Simulation summary

Ge2Si2TaTi (space group No. 5) by DFT-PBEsol => conventional cell volume 178.7 Å³, number of atoms in the cell 12
InO4W (space group No. 12) by DFT-PBEsol => unit cell volume 286.3 Å³, number of formula units Z 4, volume per atom 11.93 Å³
Ba4YBi3O12 (space group Im-3m) by DFT (r2SCAN) => unit cell volume (40 atoms) 654.4 Å³
Cd8Ga7P8S8Sc (space group No. 1) by r²SCANh => cell volume 729.3 Å³, number of formula units Z 1
La4Ag2AuGa (space group R-3m) by DFT (r2SCAN) => unit cell volume (hexagonal axes) 654.7 Å³, number of atoms in the cell 24
Mn2NiO6Ra (space group No. 63) by DFT (r2SCAN) => unit cell volume 552.8 Å³, number of atoms in the cell 40
Be3CdTe4 (space group No. 215) by DFT-PBEsol => volume of the unit cell 199.6 Å³, number of formula units Z 1, volume per atom 24.95 Å³
AuNb10Pt (space group No. 2) by hybrid DFT (HSE06) => unit-cell volume 210.4 Å³, number of formula units Z 1
CsGaHfSi9Te2Ti4Zr (space group No. 6) by r²SCAN+rVV10 => cell volume V 681.7 Å³, number of atoms in the cell 38, volume per atom 17.94 Å³
LaYTeSe (space group R3m) by r²SCAN+rVV10 => unit cell volume (hexagonal axes) 343.2 Å³, number of atoms in the cell 12
CuSc2Se (space group No. 63) by DFT (r2SCAN) => unit cell volume 305.8 Å³, number of formula units Z 4
MoIrCo2 (space group Ama2) by DFT (r2SCAN) => unit cell volume (Z = 4) 203.0 Å³, volume per atom 12.69 Å³
Hf4In6MgZn (space group No. 12) by hybrid DFT (HSE06) => conventional cell volume 504.2 Å³, number of formula units Z 2
GaPO4 (space group Cmcm) by DFT (r2SCAN) => conventional cell volume 264.2 Å³, number of formula units Z 4
CaAsN (space group P21/m) by PET-OMAD-S (machine-learned potential) => unit-cell volume (Z = 2) 108.0 Å³
P2Te3 (space group Pnma) by PBE+D3(BJ) => cell volume 510.9 Å³, number of atoms in the cell 20, volume per atom 25.54 Å³
CuHfMn3Zn (space group No. 160) by DFT-PBEsol => cell volume (hexagonal axes, Z = 3) 229.3 Å³
HfO8Sn3 (space group No. 3) by SevenNet-0 (machine-learned potential) => unit cell volume 148.6 Å³, number of atoms in the cell 12
Ag14O37Sb12 (space group No. 143) by DFT (r2SCAN) => unit cell volume 894.0 Å³, number of atoms in the cell 63
FrPrTe2 (space group No. 166) by r²SCAN+rVV10 => cell volume (hexagonal axes, 12 atoms) 511.9 Å³, volume per atom 42.66 Å³
CGeSnTa (space group No. 25) by MACE-MPA-0 (machine-learned potential) (remark: doubtful: it relaxed to a cell whose proportions differ from the given one's by over 8%) => cell volume V 79.34 Å³, number of atoms in the cell 4, volume per atom 19.84 Å³
Mo3TaW (space group No. 107) by DFT (r2SCAN) => volume of the unit cell (Z = 2) 161.0 Å³
Cl6K3NaV (space group No. 167) by r²SCAN+U+rVV10 => cell volume (hexagonal axes) 1675 Å³, number of atoms in the cell 66
AlPt2Ta (space group No. 123) by vdW-DF3-opt1 => volume of the conventional unit cell 60.68 Å³, number of formula units Z 1
Cl4Pd (space group No. 65) by r²SCAN+rVV10 => conventional cell volume 217.3 Å³, number of formula units Z 2
La2LuO6Sc (space group No. 156) by DFT (r2SCAN) => unit-cell volume 142.4 Å³, number of formula units Z 1
CdGa4Se7 (space group C2/c) by DFT-PBEsol => volume of the conventional unit cell 1249 Å³, number of atoms in the cell 48
AsEuHO4 (space group No. 13) by DFT (r2SCAN) => unit cell volume 172.9 Å³, number of formula units Z 2
AgGe2Te3 (space group No. 2) by r²SCAN+rVV10 => unit cell volume 357.8 Å³, number of atoms in the cell 12
Zr3Al4C6 (space group R-3m) by DFT (r2SCAN) => unit cell volume (hexagonal axes, 39 atoms) 475.0 Å³
AgO4PZn (space group No. 82) by DFT-PBEsol => conventional cell volume 196.4 Å³, number of formula units Z 2, volume per atom 14.03 Å³
Bi16O56RuSn15 (space group No. 2) by DFT (r2SCAN) => cell volume V (Z = 1) 1212 Å³